r²SCAN gives Ca2Pd3Sn2 in C2/m, no. 12 a unit cell volume (14 atoms) of 306.5 Å³.
RPBE predicts that Cd6Yb in I23, no. 197 has a unit cell volume of 4183 Å³ and a number of formula units Z of 24.
PBEsol gives MnAs (manganese monoarsenide) in Pnma, no. 62 a unit cell volume of 109.0 Å³ and a number of formula units Z of 4.
optB86b-vdW predicts that NiSi in Pmmn has a cell volume V of 46.39 Å³, a number of atoms in the cell of 4 and a volume per atom of 11.60 Å³.